Calculated properties

formula	symmetry	theory	net magnetic moment (non-collinear calculation) [μB per formula unit]
Fe₄Mo₃O₁₄	P4₂/mcm, no. 132	r2SCAN+U, by a search for non-collinear orders	5.03
Li₈Mn₃GeO₉	P31m, no. 157	r2SCAN+U, by a search for non-collinear orders	0.00